r2SCAN+U and HSE06 run on Sr3CoRhO6 (space group #15) finished: high-frequency dielectric constant = 4.75, ionic part of the relative permittivity = 8.21, real part of the refractive index = 2.18, n_max − n_min = 0.394, reflectance in the transparent region below the gap = 0.138, αel = 19.5 Å³ per formula unit
r2SCAN+rVV10 run on C14H12N4O3 (space group #2) finished: elastic stiffness C45 = 2.1 GPa, elastic stiffness C46 = -1.5 GPa, elastic stiffness C56 = -0.9 GPa
HSE06+D3(BJ) run on Pd5SnTe2 (space group #139) finished: calculated band gap Eg = 0.00 eV
DFT-r2SCAN run on Ca3TbAlTi3O12 (space group Ia-3), (100) surface finished: E_surf = 1.23 J/m²
DFT-PBEsol run on ZnCdNbN3 (space group #8) finished: average electron effective mass = 1.14 m0
r2SCAN+U run on Li4NiRuO6 (space group #5) finished: EFG tensor eigenvalue Vzz for Ni = -6.11 ×10²¹ V/m², asymmetry parameter of the electric field gradient at Ni = 0.05, magnitude of the Ni quadrupole coupling constant = 23.9 MHz, highest NQR transition frequency for Ni = 12.0 MHz, EFG tensor eigenvalue Vzz for Ru = 3.32 ×10²¹ V/m², asymmetry parameter of the electric field gradient at Ru = 0.52
DFT-r2SCAN run on Zr4GaSi3 (space group #8), (22-1)-oriented surface finished: E_surf = 1.70 J/m²
DFT-r2SCAN run on Sc3MgIn (space group #63), (151)-oriented surface finished: E_vac − EF = 3.82 eV